Calculated properties

We ran r2SCAN+U on a neutral Vac_Ca center in calcium manganese chromium oxide (Ca2MnCrO6) in P-1 (2i site at (0.01, 0.54, 0.25), Ca-rich conditions) and found that its defect formation energy is 8.70 eV.
When a neutral N interstitial in Hf3N2O3 in Cmc21 (32-atom cell, from the pure elements) is calculated with SevenNet-l3i5 (machine-learned potential), the defect formation energy is 1.32 eV.
We ran HSE06 on a neutral Vac_Cs center in cesium potassium cadmium fluoride (Cs2KCdF6) in C2/m (30-atom cell, μi = μi(pure element)) (remark: doubtful: it includes the strain energy of another functional's geometry) and found that its defect formation energy is 7.03 eV.
When a neutral Va_V center in V6PdAl intermetallic in Pm-3 (32-atom cell, μi = μi(pure element)) is calculated with MS-PBEl (remark: doubtful: it includes the strain energy of another functional's geometry), the defect formation energy is 2.43 eV.
When a neutral Vac_Nb center in niobium iron germanide (NbFeGe) in Amm2 (2a position, fractional coordinates 0, 0, 0, niobium-rich environment) is calculated with r2SCAN, the defect formation energy is 2.02 eV.
When a neutral Al_Pt center in CaPtPdAl2 intermetallic in P4/nmm (40-atom cell, μi = μi(pure element)) is calculated with LDA (remark: doubtful: it includes the strain energy of another functional's geometry), the defect formation energy is 2.25 eV.
We ran PBEsol on a neutral Vac_Zr center in zirconium titanium carbide (Zr2TiC3) in I4/mmm (30-atom cell, μi = μi(pure element)) and found that its defect formation energy is 9.33 eV.
We ran HSE06 on a neutral Vac_Pd center in W2Ir9Pd intermetallic in P4/mmm (48-atom cell, μi = μi(pure element)) (remark: doubtful: it includes the strain energy of another functional's geometry) and found that its defect formation energy is 1.91 eV.